crystal	symmetry	functional	remark	E_f [eV per atom]	experiment
Ti3SiO	Cmcm	PBEsol	-	-1.6	-
Mg2CuAlTe4	I-42m	MACE-MPA-0 (machine-learned potential)	-	-0.6	-
strontium ruthenium sulfide Sr3RuS6	R-3c	HSE06	doubtful: it includes the strain energy of another functional's geometry	-1.1	-
ZnAu2GeS2Se2	Fmm2	HSE06	doubtful: it includes the strain energy of another functional's geometry	-0.3	-
Sr3Zr2O7	I4/mmm	r²SCAN	-	-3.5	-
BaTiRuO6	P-31m	r²SCAN	-	-2.2	-
copper titanium sulfide Cu4TiS4	I-42m	AM05	-	-0.6	-
Ti2RuAu	P4/mmm	BEEF-vdW	doubtful: it includes the strain energy of another functional's geometry	-0.5	-
Ti-Nb-Cu compound Ti3NbCu2	P4/mmm	PET-OMat-S (machine-learned potential)	-	0.0	-
PrNi3Ge2	P6/mmm	PBE	-	-0.5	-
CdRb2I3Cl	Immm	SevenNet-l3i5 (machine-learned potential)	-	-1.3	-
Cu5TeS4	Pm	r²SCAN	-	-0.2	-
technetium dibromide (TcBr2)	C2/m	r2SCAN+rVV10	-	-0.4	-
Rh-Zn-Cd compound Rh10ZnCd	I4/mmm	r²SCAN	-	0.0	-
beryllium cadmium selenide BeCdSe2	Pmc2_1	PBEsol	-	-0.6	-
Sc-Au-Ga compound Sc3AuGa2	P4/mmm	r²SCAN	-	-0.7	-
silver zinc fluoride Ag3ZnF8	Cm	r²SCAN	-	-1.6	-
BiSb2As	R3m	r2SCAN+rVV10	-	0.0	-
Ba3Ag8Zn3	Immm	r²SCAN	-	-0.2	-
TiHfOS	P-3m1	MACE-MPA-0 (machine-learned potential)	-	-1.9	-
Au2AgSb	P4/mmm	HSE06	-	0.0	-
silver difluoride (AgF2)	R-3m	r²SCAN	-	-1.2	AgF2 (Pbca): formation enthalpy -86 kcal/mol (298 K)
sodium palladium oxide NaPd3O4	Pm-3n	r²SCAN	-	-0.9	-
CuB3SeS3	C2/m	r²SCAN	-	-0.3	-